First-principles data

CaMgSc4O8 in R3m | DFT-r2SCAN | bulk modulus divided by modulus of rigidity: 2.15 | longitudinal sound velocity: 8.27 km s⁻¹ | shear-wave speed cs: 4.43 km s⁻¹ | average sound velocity: 4.95 km s⁻¹ | Debye temperature TD: 634 K | amorphous limit of the lattice thermal conductivity: 1.8 W/mK
CuGa3As2Se2 in P-4m2 | DFT-r2SCAN | bulk modulus divided by modulus of rigidity: 1.83 | longitudinal sound velocity: 4.75 km s⁻¹ | shear-wave speed cs: 2.67 km s⁻¹ | average sound velocity: 2.97 km s⁻¹ | Debye temperature TD: 315 K | amorphous limit of the lattice thermal conductivity: 0.71 W/mK
BeSnAsP in Cc | DFT-r2SCAN | bulk modulus divided by modulus of rigidity: 1.44 | longitudinal sound velocity: 5.53 km s⁻¹ | shear-wave speed cs: 3.32 km s⁻¹ | average sound velocity: 3.67 km s⁻¹ | Debye temperature TD: 396 K | amorphous limit of the lattice thermal conductivity: 0.89 W/mK
ν-DyBO3 in P-1 | DFT-r2SCAN | bulk modulus divided by modulus of rigidity: 1.86 | longitudinal sound velocity: 5.39 km s⁻¹ | shear-wave speed cs: 3.02 km s⁻¹ | average sound velocity: 3.36 km s⁻¹ | Debye temperature TD: 449 K | amorphous limit of the lattice thermal conductivity: 1.3 W/mK
Sr2AlWO6 in I4/mmm | r²SCAN+U | bulk modulus divided by modulus of rigidity: 2.05 | longitudinal sound velocity: 6.73 km s⁻¹ | shear-wave speed cs: 3.66 km s⁻¹ | average sound velocity: 4.08 km s⁻¹ | Debye temperature TD: 535 K | amorphous limit of the lattice thermal conductivity: 1.5 W/mK
Ti4VGa3 in I4/mmm | DFT-r2SCAN (remark: metallic, and in good metals electrons carry most of the heat) | bulk modulus divided by modulus of rigidity: 2.40 | longitudinal sound velocity: 5.89 km s⁻¹ | shear-wave speed cs: 3.05 km s⁻¹ | average sound velocity: 3.41 km s⁻¹ | Debye temperature TD: 409 K | amorphous limit of the lattice thermal conductivity: 1.1 W/mK
La2RhCuAu in P21/m | DFT-r2SCAN (remark: metallic, and in good metals electrons carry most of the heat) | bulk modulus divided by modulus of rigidity: 4.87 | longitudinal sound velocity: 3.06 km s⁻¹ | shear-wave speed cs: 1.23 km s⁻¹ | average sound velocity: 1.39 km s⁻¹ | Debye temperature TD: 145 K | amorphous limit of the lattice thermal conductivity: 0.38 W/mK
NaLa2IrO6 in P21/c | DFT-r2SCAN | bulk modulus divided by modulus of rigidity: 2.27 | longitudinal sound velocity: 4.98 km s⁻¹ | shear-wave speed cs: 2.63 km s⁻¹ | average sound velocity: 2.94 km s⁻¹ | Debye temperature TD: 368 K | amorphous limit of the lattice thermal conductivity: 1.0 W/mK
ZrNiAl5 in P4/mmm | DFT-r2SCAN (remark: metallic, and in good metals electrons carry most of the heat) | bulk modulus divided by modulus of rigidity: 1.59 | longitudinal sound velocity: 7.17 km s⁻¹ | shear-wave speed cs: 4.19 km s⁻¹ | average sound velocity: 4.65 km s⁻¹ | Debye temperature TD: 548 K | amorphous limit of the lattice thermal conductivity: 1.4 W/mK
Lu2ZnO4 in C2/m | DFT-r2SCAN | bulk modulus divided by modulus of rigidity: 2.15 | longitudinal sound velocity: 5.11 km s⁻¹ | shear-wave speed cs: 2.73 km s⁻¹ | average sound velocity: 3.05 km s⁻¹ | Debye temperature TD: 384 K | amorphous limit of the lattice thermal conductivity: 1.0 W/mK
Mg2PtZn3 in R-3m | DFT-r2SCAN (remark: metallic, and in good metals electrons carry most of the heat) | bulk modulus divided by modulus of rigidity: 1.68 | longitudinal sound velocity: 4.94 km s⁻¹ | shear-wave speed cs: 2.84 km s⁻¹ | average sound velocity: 3.16 km s⁻¹ | Debye temperature TD: 374 K | amorphous limit of the lattice thermal conductivity: 0.93 W/mK
ScHf2Zn9 in R-3m | DFT-r2SCAN (remark: metallic, and in good metals electrons carry most of the heat) | bulk modulus divided by modulus of rigidity: 1.82 | longitudinal sound velocity: 4.69 km s⁻¹ | shear-wave speed cs: 2.64 km s⁻¹ | average sound velocity: 2.94 km s⁻¹ | Debye temperature TD: 348 K | amorphous limit of the lattice thermal conductivity: 0.88 W/mK
antimony(V) fluoride in C2/c | r²SCAN+rVV10 | bulk modulus divided by modulus of rigidity: 1.81 | longitudinal sound velocity: 2.92 km s⁻¹ | shear-wave speed cs: 1.65 km s⁻¹ | average sound velocity: 1.83 km s⁻¹ | Debye temperature TD: 228 K | amorphous limit of the lattice thermal conductivity: 0.60 W/mK
Sr3Zn4Sn2 in C2/m | DFT-r2SCAN (remark: metallic, and in good metals electrons carry most of the heat) | bulk modulus divided by modulus of rigidity: 1.43 | longitudinal sound velocity: 3.85 km s⁻¹ | shear-wave speed cs: 2.32 km s⁻¹ | average sound velocity: 2.56 km s⁻¹ | Debye temperature TD: 255 K | amorphous limit of the lattice thermal conductivity: 0.53 W/mK
SrMg2Ir4Si4 in I-42m | DFT-r2SCAN (remark: metallic, and in good metals electrons carry most of the heat) | bulk modulus divided by modulus of rigidity: 2.34 | longitudinal sound velocity: 5.23 km s⁻¹ | shear-wave speed cs: 2.73 km s⁻¹ | average sound velocity: 3.05 km s⁻¹ | Debye temperature TD: 348 K | amorphous limit of the lattice thermal conductivity: 0.87 W/mK
Pd6PtZn in Fm-3m | DFT-r2SCAN (remark: metallic, and in good metals electrons carry most of the heat) | bulk modulus divided by modulus of rigidity: 3.63 | longitudinal sound velocity: 4.55 km s⁻¹ | shear-wave speed cs: 2.04 km s⁻¹ | average sound velocity: 2.31 km s⁻¹ | Debye temperature TD: 280 K | amorphous limit of the lattice thermal conductivity: 0.80 W/mK